Simulation summary

| Crystal | Space group | Method | R at λ = 450 nm [%] | R at λ = 550 nm [%] | R at λ = 633 nm [%] | R at λ = 650 nm [%] |
|---|---|---|---|---|---|---|
| vanadium iron boride V2FeB2 | Immm | r²SCAN | 50 | 53 | 55 | 55 |
| strontium indium germanide SrIn2Ge2 | P-3m1 | r²SCAN | 59 | 51 | 49 | 49 |
| TiTaAlC | P-6m2 | r²SCAN | 44 | 41 | 46 | 47 |
| LaPt2B2C | I4/mmm | r²SCAN | 38 | 43 | 44 | 45 |
| Pd-In-Sn compound PdInSn | Fmmm | r²SCAN | 65 | 67 | 65 | 65 |
| calcium rhodium germanide Ca3Rh4Ge4 | I-43m | r²SCAN | 46 | 42 | 43 | 43 |
| Ba3ScSb2O9 | P-3m1 | r²SCAN | 12 | 10 | 13 | 14 |
| La5Ru2Pd | I4/mcm | r²SCAN | 55 | 59 | 61 | 62 |
| Au6Zn8In | R-3 | r²SCAN | 62 | 63 | 69 | 69 |
| yttrium cobalt gallium boride YCo2Ga2B | P4/mmm | r²SCAN | 40 | 38 | 43 | 43 |
| calcium copper nitride CaCuN | P4/mmm | r²SCAN | 27 | 29 | 31 | 31 |
| Y2OS | P4/nmm | r²SCAN | 44 | 35 | 46 | 50 |